Task: estimate the OFR2 result for Pb₇Bi₄Se₁₃ [C2/m].
Answer: cell volume V 1378 Å³, number of formula units Z 2 and volume per atom 28.71 Å³

Q: What does optPBE-vdW give for LiSeAsO [Cm]?
A: The cell volume V is 156.1 Å³ and the number of atoms in the cell is 8.

Q: What does GGA-PBE give for CsCl-type SiRu [Pm-3m]?
A: The cell volume V (Z = 1) is 25.30 Å³ and the volume per atom is 12.65 Å³.

Task: estimate the r²SCAN result for CdGeN2 [I-42d].
Answer: cell volume V (16 atoms) 208.8 Å³

Q: What does HSE06+D3 give for Heusler Cu₂NiSn?
A: The cell volume V (16 atoms) is 206.9 Å³ and the volume per atom is 12.93 Å³.

Q: What does SevenNet-l3i5 (machine-learned potential) give for W₃CoGe₂Si₆ [C2/m]?
A: The cell volume V is 330.1 Å³, the number of atoms in the cell is 24 and the volume per atom is 13.75 Å³.

Q: What does Stillinger-Weber (force field) give for Zn4Se2STe [Cm]?
A: The cell volume V is 377.6 Å³ and the number of atoms in the cell is 16.

Q: What does r²SCAN give for HfSn [P2₁3]?
A: The cell volume V is 179.7 Å³ and the number of formula units Z is 4.